Calculated properties

Zn<sub>2</sub>SnSb<sub>2</sub> [I4cm], Mössbauer hyperfine parameters of 121Sb by r2SCAN+rVV10 => isomer shift against InSb (Sb) -0.01 mm/s, quadrupole coupling (Sb) -2.85 mm/s, field gradient Vzz (Sb) 6.49 ×10²¹ V/m², field gradient's asymmetry (Sb) 0.77
orthorhombic antimony selenide by r2SCAN+rVV10 shifted to the HSE06 gap => refractive index at 589 nm (along a) 4.33, refractive index at 589 nm (along b) 6.02, refractive index at 589 nm (along c) 5.58; vs expt.: refractive index 5.132 (at 633 nm, crystalline state, ellipsometry), refractive index 4.939 (at 800 nm, crystalline state, ellipsometry)
CsTlI2Br6 [P-1] by r2SCAN+rVV10 => field gradient Vzz (I) 165 ×10²¹ V/m², field gradient's asymmetry (I) 0.01, quadrupole coupling size (I) 2747 MHz, highest NQR line (I) 824 MHz
Fe<sub>4</sub>CoRhSi<sub>2</sub> [P-4m2] by r2SCAN => resistivity times mean free path along worst axis 13.9 ×10⁻¹⁶ Ω m², spin polarisation of current 88 %
NbNiMo4 [Cmmm] by HSE06 => formation energy 0.2 eV/atom
MgCuSb [Cmc2<sub>1</sub>], Bi substitutional on Sb (BiSb), 1 out of 8 by r2SCAN => density of states within about 0.4 eV of the Fermi level 0.125 states/eV per atom
LaYTe<sub>2</sub> [R-3m] by r2SCAN+rVV10 => states at the Fermi level per eV per atom of its element (La 5d) 0.97, states at the Fermi level per eV per atom of its element (La 4f) 0.25, states at the Fermi level per eV per atom of its element (Y 4d) 0.84, states at the Fermi level per eV per atom of its element (Te 5s) 0.007, states at the Fermi level per eV per atom of its element (Te 5p) 0.077
Hf<sub>6</sub>CoSb<sub>2</sub> [P-62m] by r2SCAN => states at the Fermi level 0.54 per eV per atom
RbCrP2Se4S3 [C2] by r2SCAN+rVV10 shifted to the HSE06 gap => theoretical onset above band gap 0.02 eV, onset of direct absorption at 10 per μm 2.98 eV, direct absorption at 589 nm 0.00 per μm, efficiency of an ideal solar cell 0.5 μm thick by direct absorption 8.5 %
K<sub>3</sub>H<sub>5</sub>P<sub>4</sub>O<sub>14</sub> [C2/c] by r2SCAN => distance to the next valence band 0.00 eV
Rb<sub>2</sub>PaUO<sub>6</sub> [P4/mmm] by r2SCAN shifted to the HSE06 gap => onset of direct absorption at 1 per μm 5.68 eV, theoretical onset above band gap 1.87 eV, onset of direct absorption at 10 per μm 5.86 eV, direct absorption at 589 nm 0.00 per μm, efficiency of an ideal solar cell 0.5 μm thick by direct absorption 0.0 %
HgCu2SbSe2S2 [Fmm2], 1 + 1 superlattice by PBEsol => reflectance at 589 nm 37.43 %, refractive index at 589 nm 3.271, extinction coefficient at 589 nm 1.633, refractive index at 193 nm 1.694, extinction coefficient at 193 nm 1.969
Y(OH)2Br [P21/m] by r2SCAN+rVV10 => electrons per atom (filled shells, Y 4d) 1.2, band centre from the valence band top (filled shells, Y 4d) -3.39 eV, electrons per atom (filled shells, O 2p) 5.0, band centre from the valence band top (filled shells, O 2p) -3.60 eV, electrons per atom (filled shells, H 1s) 0.3, band centre from the valence band top (filled shells, H 1s) -6.26 eV
GaAl<sub>4</sub>Sb<sub>5</sub> [Imm2] by G0W0 with spin-orbit coupling => theoretical band gap 1.6 eV; vs expt.: Al0.8Ga0.2Sb (alloy, F-43m): band gap 1.49 eV (300 K, cast ingot, p-type 8.6e17 to 2.8e18 cm-3, optical)
Ge<sub>2</sub>Si [P2<sub>1</sub>], (100) facet, H-capped slab of thickness 11.7 Å by TPSS => surface ionization energy 5.0 eV
PdZn<sub>3</sub> [Pmmn] by r2SCAN => permittivity at 633 nm (ε1) -14, permittivity at 633 nm (ε2) 12